Calculated properties

Compound  Space group  Method  Remark  Result
Zr5VN6  C2/m  PBE  another spin order may be lower  total spin moment 1.56 μB per formula unit
Ni2OF3  Amm2  HSE06  -  magnetic moment per formula unit 0.00 μB
Li3TeF  Pm-3m  r2SCAN+rVV10  -  total spin moment 0.00 μB per formula unit
Th3In  Pm-3m  PBE  -  total spin moment 0.00 μB per formula unit